Simulation summary

tetragonal Ir₅In₂Sn₅ (space group #107) by r2SCAN → mean net atomic charge of Ir from Bader analysis -1.04 e, mean net atomic charge of In from Bader analysis 0.74 e, mean net atomic charge of Sn from Bader analysis 0.74 e
rhombohedral Li₂AgAl₂ (space group #166) by r2SCAN → mean net atomic charge of Li from Bader analysis 0.84 e, mean net atomic charge of Ag from Bader analysis -2.39 e, mean net atomic charge of Al from Bader analysis 0.35 e
beta-vanadium pentoxide by r2SCAN+rVV10 → mean net atomic charge of V from Bader analysis 2.32 e, mean net atomic charge of O from Bader analysis -0.93 e
orthorhombic NbCrB₄ (space group #71) by r2SCAN → mean net atomic charge of Nb from Bader analysis 1.49 e, mean net atomic charge of Cr from Bader analysis 1.09 e, mean net atomic charge of B from Bader analysis -0.65 e
CaW(PO4)2 (space group C2/m) by r2SCAN+U → mean net atomic charge of Ca from Bader analysis 1.70 e, mean net atomic charge of W from Bader analysis 2.63 e, mean net atomic charge of P from Bader analysis 3.88 e, mean net atomic charge of O from Bader analysis -1.51 e
VPd5Al (space group P4/mmm) by r2SCAN → mean net atomic charge of V from Bader analysis 1.29 e, mean net atomic charge of Pd from Bader analysis -0.66 e, mean net atomic charge of Al from Bader analysis 2.00 e
orthorhombic BaCa₂Ga₂Ge₂ (space group #71) by r2SCAN → mean net atomic charge of Ba from Bader analysis 1.16 e, mean net atomic charge of Ca from Bader analysis 1.38 e, mean net atomic charge of Ga from Bader analysis -0.50 e, mean net atomic charge of Ge from Bader analysis -1.46 e
rhombohedral LiBi(BO₃)₂ (space group #148) by r2SCAN → mean net atomic charge of Li from Bader analysis 0.92 e, mean net atomic charge of Bi from Bader analysis 2.68 e, mean net atomic charge of B from Bader analysis 2.42 e, mean net atomic charge of O from Bader analysis -1.41 e
Tm2MoO6 (space group C2/c) by r2SCAN → mean net atomic charge of Tm from Bader analysis 2.24 e, mean net atomic charge of Mo from Bader analysis 2.81 e, mean net atomic charge of O from Bader analysis -1.22 e
C7H5FO2 (space group P21/c) by r2SCAN+rVV10 → mean net atomic charge of C from Bader analysis 0.30 e, mean net atomic charge of H from Bader analysis 0.21 e, mean net atomic charge of O from Bader analysis -1.24 e, mean net atomic charge of F from Bader analysis -0.69 e
orthorhombic Ni₂SnBi (space group #59) by r2SCAN → mean net atomic charge of Ni from Bader analysis -0.31 e, mean net atomic charge of Sn from Bader analysis 0.43 e, mean net atomic charge of Bi from Bader analysis 0.19 e
monoclinic Y₈Ag₂In (space group #12) by r2SCAN → mean net atomic charge of Y from Bader analysis 1.07 e, mean net atomic charge of Ag from Bader analysis -2.87 e, mean net atomic charge of In from Bader analysis -2.84 e
rhombohedral chromium(III) selenide by r2SCAN → mean net atomic charge of Cr from Bader analysis 1.25 e, mean net atomic charge of Se from Bader analysis -0.84 e
monoclinic CaMo₃O(PO₄)₃ (space group #11) by r2SCAN+U → mean net atomic charge of Ca from Bader analysis 1.70 e, mean net atomic charge of Mo from Bader analysis 2.06 e, mean net atomic charge of P from Bader analysis 3.88 e, mean net atomic charge of O from Bader analysis -1.50 e
tetragonal Tl₉CmTe₆ (space group #87) by r2SCAN+rVV10 → mean net atomic charge of Tl from Bader analysis 0.39 e, average Bader charge of Cm 1.62 e, mean net atomic charge of Te from Bader analysis -0.86 e
monoclinic C₆H₆N₁₀O₁₀ (space group #14) by r2SCAN+rVV10 → mean net atomic charge of C from Bader analysis 0.80 e, mean net atomic charge of H from Bader analysis 0.62 e, mean net atomic charge of O from Bader analysis -0.61 e, mean net atomic charge of N from Bader analysis -0.23 e
Ca2MnSe3 (space group Pnma) by r2SCAN → mean net atomic charge of Ca from Bader analysis 1.52 e, mean net atomic charge of Mn from Bader analysis 1.06 e, mean net atomic charge of Se from Bader analysis -1.37 e
LaNi4P3 (space group P4/mmm) by r2SCAN → mean net atomic charge of La from Bader analysis 1.57 e, mean net atomic charge of Ni from Bader analysis 0.15 e, mean net atomic charge of P from Bader analysis -0.72 e
monoclinic Bi₂FeGaO₆ (space group #14) by r2SCAN+U → mean net atomic charge of Bi from Bader analysis 1.97 e, mean net atomic charge of Fe from Bader analysis 1.91 e, mean net atomic charge of Ga from Bader analysis 1.99 e, mean net atomic charge of O from Bader analysis -1.31 e
YMnNi4 (space group F-43m) by r2SCAN → mean net atomic charge of Y from Bader analysis 1.58 e, mean net atomic charge of Mn from Bader analysis 0.52 e, mean net atomic charge of Ni from Bader analysis -0.52 e
Ba2Sr3Ca3 (space group R32) by r2SCAN → mean net atomic charge of Ba from Bader analysis 0.62 e, mean net atomic charge of Sr from Bader analysis 0.62 e, mean net atomic charge of Ca from Bader analysis -1.04 e
tetragonal SmIr₂P₂ (space group #129) by r2SCAN → mean net atomic charge of Sm from Bader analysis 1.66 e, mean net atomic charge of Ir from Bader analysis -0.63 e, mean net atomic charge of P from Bader analysis -0.20 e
monoclinic Ba₃Zn₂Ge₄ (space group #12) by r2SCAN → mean net atomic charge of Ba from Bader analysis 1.24 e, mean net atomic charge of Zn from Bader analysis -0.09 e, mean net atomic charge of Ge from Bader analysis -0.88 e
LaSc7 (space group Fm-3m) by r2SCAN → mean net atomic charge of La from Bader analysis -1.23 e, mean net atomic charge of Sc from Bader analysis 0.18 e